| crystal | symmetry | case | theory | result | measured |
|---|---|---|---|---|---|
| IrV2O6 | No. 136 | - | DFT (r2SCAN) | maximum local magnetic moment 0.61 μ_B; saturation magnetic polarisation Js 0.13 T; absolute value of the spin polarization at EF 100 %; ferromagnetic stabilization energy relative to the lowest competing magnetic order 9 meV per magnetic atom | - |
| Ti3CO3 | No. 11 | - | DFT (r2SCAN) | n(Ti 3d) per atom summed over filled states 2.4; normalized first moment of the occupied Ti 3d projected density of states about EF -4.32 eV; n(C 2p) per atom summed over filled states 3.4; normalized first moment of the occupied C 2p projected density of states about EF -4.07 eV; n(O 2p) per atom summed over filled states 4.9; normalized first moment of the occupied O 2p projected density of states about EF -5.71 eV | - |
| AlB4N3P2 | No. 160 | -1% biaxial strain in the (0001) plane | hybrid DFT (HSE06) | calculated band gap Eg 1.1 eV | - |
| CuRhSiS4 | No. 74 | at 300 K | DFT (r2SCAN) | cubic anharmonic force as a percentage of the harmonic force at classical thermal displacements 14; four-phonon scattering as a percentage of all scattering of heat-carrying phonons 6; tunnelling contribution as a percentage of thermal conductivity 2 | - |
| Fe2RuGe | No. 47 | - | DFT (r2SCAN) | shortest Fe–Fe distance 2.51 Å; shortest Ru–Ge bond length 2.51 Å | - |
| RbBe2Br5 | No. 5 | - | r2SCAN+rVV10 | m*_DOS (electrons) 0.37 mₑ; effective density of states at the conduction band edge at 300 K 5.7e+18 per cm³; energy difference between the first and second conduction bands 0.41 eV; hole effective mass 6.0 mₑ; density-of-states mass md* for holes 13 mₑ; effective density of states in the valence band at 300 K 1.1e+21 per cm³ | - |
| BaNpTaO6 | No. 163 | - | r2SCAN shifted to the HSE06 gap | refractive index perpendicular to the c axis at 589 nm 2.07; index of refraction for c-polarized light (589 nm) 1.84 | - |
| cubic double perovskite Rb2KBiF6 | - | - | DFT (r2SCAN) | CBM effective mass 3.50 mₑ | - |
| LiAlP2S6 | No. 15 | hole-type charge carriers | r2SCAN + SOC | S (600 K, doping 1e+18 cm⁻³) 728 μV/K; S (600 K, doping 1e+19 cm⁻³) 530 μV/K; S (600 K, doping 1e+20 cm⁻³) 333 μV/K; S (600 K, doping 1e+21 cm⁻³) 145 μV/K | - |
| tetragonal ZrAl3(001)/TiSi2(001) [Fddd] | - | - | r2SCAN+rVV10 | W_sep 3.08 J/m2; minimum interfacial distance 2.59 Å; work function of ZrAl3 minus that of TiSi2 0.545 eV | - |
| perovskite MgGeO3 | Pnma | - | DFT (r2SCAN) | density 5.252 g/cm³; mean nearest-neighbour distance 1.919 Å; unit-cell edge length a 5.130 Å; lattice parameter b 7.228 Å; length of lattice vector c 4.943 Å; average of the 6 shortest interatomic distances from the Ge site 1.898 Å | MgGeO3 (ilmenite, R-3): density = 4.97 g/cm³ |
| Ca2Ru2Ge2C | No. 12 | - | DFT (r2SCAN) | absorptive part ε2 of the interband dielectric function averaged from 800 to 2500 nm 19 | - |